Computed values

hexagonal Mo2CuN3 [P-6m2] by r2SCAN meta-GGA -> rigidity modulus 96 GPa, elastic modulus 259 GPa
BeCdSi2As4 [I-4] by r2SCAN meta-GGA -> rigidity modulus 46 GPa, elastic modulus 115 GPa
tetragonal Bi3In5 [I4/mcm] by r2SCAN+rVV10 -> rigidity modulus 8 GPa, elastic modulus 22 GPa
KNaTe [Pnma] by r2SCAN+rVV10 -> rigidity modulus 12 GPa, elastic modulus 30 GPa
Sr2PtAg [P21/m] by r2SCAN meta-GGA -> rigidity modulus 21.0 GPa, elastic modulus 54.2 GPa, Poisson ratio 0.29, D_calc 6.96 g/cm³, bulk modulus −V(∂P/∂V) 42.6 GPa, universal anisotropy factor AU 0.34
tetragonal Pt6MgSc [P4/mmm] by r2SCAN meta-GGA -> rigidity modulus 92.6 GPa, elastic modulus 242 GPa, Poisson ratio 0.31, D_calc 16.7 g/cm³, bulk modulus −V(∂P/∂V) 211 GPa, universal anisotropy factor AU 0.34
Ru2ZrSi [Fm-3m] by r2SCAN meta-GGA -> rigidity modulus 113 GPa, elastic modulus 292 GPa, Poisson ratio 0.29, D_calc 9.06 g/cm³, bulk modulus −V(∂P/∂V) 236 GPa, universal anisotropy factor AU 0.19
tetragonal U2KO6 [P4mm] by r2SCAN+U -> rigidity modulus 61 GPa, elastic modulus 162 GPa
tetragonal CoYC [P4_2/mmc] by r2SCAN meta-GGA -> rigidity modulus 68.3 GPa, elastic modulus 175 GPa, Poisson ratio 0.28, D_calc 5.79 g/cm³, bulk modulus −V(∂P/∂V) 134 GPa, universal anisotropy factor AU 1.3
tetragonal Ga5Co4Mn [P4/mmm] by r2SCAN meta-GGA -> rigidity modulus 76 GPa, elastic modulus 196 GPa
tetragonal NiSrBN [P4/nmm] by r2SCAN+rVV10 -> rigidity modulus 64 GPa, elastic modulus 164 GPa
tetragonal Pt7HfCa2P3 [I-4m2] by r2SCAN meta-GGA -> rigidity modulus 56.6 GPa, elastic modulus 152 GPa, Poisson ratio 0.35, D_calc 12.8 g/cm³, bulk modulus −V(∂P/∂V) 164 GPa, universal anisotropy factor AU 0.03
hexagonal Pd5Ca [P6/mmm] by r2SCAN meta-GGA -> rigidity modulus 52.4 GPa, elastic modulus 138 GPa, Poisson ratio 0.32, D_calc 8.85 g/cm³, bulk modulus −V(∂P/∂V) 128 GPa, universal anisotropy factor AU 0.09
monoclinic ZnAu3Ca2 [Cm] by r2SCAN meta-GGA -> rigidity modulus 22.0 GPa, elastic modulus 59.8 GPa, Poisson ratio 0.36, D_calc 9.39 g/cm³, bulk modulus −V(∂P/∂V) 68.7 GPa, universal anisotropy factor AU 0.44
monoclinic W2Fe2O9 [P2_1/m] by r2SCAN meta-GGA -> rigidity modulus 36 GPa, elastic modulus 98 GPa
monoclinic Ga2IrY8 [C2/m] by r2SCAN meta-GGA -> rigidity modulus 27.2 GPa, elastic modulus 70.5 GPa, Poisson ratio 0.30, D_calc 5.86 g/cm³, bulk modulus −V(∂P/∂V) 57.4 GPa, universal anisotropy factor AU 0.85
cubic In5MgO8 [F-43m] by r2SCAN meta-GGA -> rigidity modulus 52 GPa, elastic modulus 140 GPa
monoclinic PdNiY2 [P2_1/m] by r2SCAN meta-GGA -> rigidity modulus 24.4 GPa, elastic modulus 66.6 GPa, Poisson ratio 0.37, D_calc 6.73 g/cm³, bulk modulus −V(∂P/∂V) 81.6 GPa, universal anisotropy factor AU 1.3
orthorhombic C3H6AgClN4 [Pnma] by r2SCAN+rVV10 -> rigidity modulus 8.5 GPa, elastic modulus 22.2 GPa, Poisson ratio 0.30, D_calc 2.50 g/cm³, bulk modulus −V(∂P/∂V) 17.2 GPa, universal anisotropy factor AU 4.1
hexagonal AlNbTiB6 [P-6m2] by r2SCAN meta-GGA -> rigidity modulus 215 GPa, elastic modulus 504 GPa
tetragonal FeLi6N4 [P4_2/nmc] by r2SCAN meta-GGA -> rigidity modulus 76.9 GPa, elastic modulus 180 GPa, Poisson ratio 0.17, D_calc 2.57 g/cm³, bulk modulus −V(∂P/∂V) 90.4 GPa, universal anisotropy factor AU 0.02
monoclinic WNa3KO5 [C2/m] by r2SCAN meta-GGA -> rigidity modulus 26.0 GPa, elastic modulus 67.2 GPa, Poisson ratio 0.30, D_calc 4.22 g/cm³, bulk modulus −V(∂P/∂V) 54.7 GPa, universal anisotropy factor AU 1.2
BaMgAgGe2 [I-4m2] by r2SCAN meta-GGA -> rigidity modulus 39.4 GPa, elastic modulus 95.6 GPa, Poisson ratio 0.21, D_calc 5.83 g/cm³, bulk modulus −V(∂P/∂V) 55.6 GPa, universal anisotropy factor AU 0.24
orthorhombic TcMg3N4 [Pmn2_1] by r2SCAN meta-GGA -> rigidity modulus 53 GPa, elastic modulus 140 GPa